At the PBEsol level, Zn2SnGeO6 in R3 shows a unit-cell volume (hexagonal axes, 30 atoms) of 313.3 Å³.
According to r2SCAN+rVV10, Ti2N2ICl in P2/c has a unit-cell volume of 234.7 Å³ and a number of formula units Z of 2.
According to HSE06, Sn2GeSi9 in P3m1 has a unit-cell volume of 269.4 Å³, a number of atoms in the cell of 12 and a volume per atom of 22.45 Å³.
According to r2SCAN, Cd5BeS3Se3 in P3m1 has a unit-cell volume (Z = 1) of 301.6 Å³.
At the r2SCAN level, Bi2W2O9 in Cmc2_1 shows a unit-cell volume (Z = 4) of 708.2 Å³.
At the PET-OMAD-S (machine-learned potential) level, Tl5In3Te4 in P3m1 shows a unit-cell volume of 384.4 Å³ and a number of formula units Z of 1.
According to SevenNet-l3i5 (machine-learned potential), PdNiGeSi in Pmn2_1 has a unit-cell volume (8 atoms) of 115.0 Å³.
At the r2SCAN level, VAl in Fd-3m shows a unit-cell volume (Z = 8) of 230.6 Å³.
According to r2SCAN, LaCu3As2 in P-3m1 has a unit-cell volume of 104.3 Å³ and a number of atoms in the cell of 6.
According to PBE0, SrHI3O9 in P2_1/c has a unit-cell volume (Z = 4) of 864.1 Å³ and a volume per atom of 15.43 Å³.
At the r2SCAN level, BiPaO4 in Pnna shows a unit-cell volume of 403.0 Å³, a number of formula units Z of 4 and a volume per atom of 16.79 Å³.
At the r2SCAN+U level, Ni2AuTeO6 in P1 shows a unit-cell volume (10 atoms) of 116.8 Å³ and a volume per atom of 11.68 Å³.